Within r2SCAN, Ni2GaS3 [Cc, monoclinic] is found to have a d(log moment)/d(log volume) of 1.24.
FeRhAl2 [P4/mmm, tetragonal] was studied in r2SCAN, where its d(log moment)/d(log volume) equals 1.60 and its bulk modulus B equals 162 GPa.
Within r2SCAN, FeCo3 [I4/mmm, tetragonal] is found to have a d(log moment)/d(log volume) of 0.50 and a bulk modulus B of 200 GPa.
LaAg2F6 [C2/m, monoclinic] was studied in r2SCAN, where its d(log moment)/d(log volume) equals -0.09 and its bulk modulus B equals 42.8 GPa.
Within r2SCAN, TiMn2Pd8 [C2/m, monoclinic] is found to have a d(log moment)/d(log volume) of 0.36 and a bulk modulus B of 166 GPa.
Zr5TiAl3 [P63/mcm] was studied in r2SCAN, where its d(log moment)/d(log volume) equals 1.34 and its bulk modulus B equals 106 GPa.
MnPd5Pt6 [Immm, orthorhombic] was studied in r2SCAN, where its d(log moment)/d(log volume) equals 0.85 and its bulk modulus B equals 217 GPa.
Within r2SCAN, PdPt5Ag2 [I4/mmm, tetragonal] is found to have a d(log moment)/d(log volume) of 4.65 and a bulk modulus B of 200 GPa.
Within r2SCAN, CaBiTeO6 [P-31c, trigonal] is found to have a d(log moment)/d(log volume) of 0.00 and a bulk modulus B of 80.0 GPa.
Zn3Ga2Cr12S24 [I-4m2, tetragonal] was studied in r2SCAN, where its d(log moment)/d(log volume) equals 0.38 and its bulk modulus B equals 86.1 GPa.
Within r2SCAN, NiIrPt [P4mm, tetragonal] is found to have a d(log moment)/d(log volume) of 2.34 and a bulk modulus B of 267 GPa.
Within r2SCAN, TbCo2In [Pmma] (remark: 4f moments left out) is found to have a d(log moment)/d(log volume) of 0.55 and a bulk modulus B of 96.2 GPa.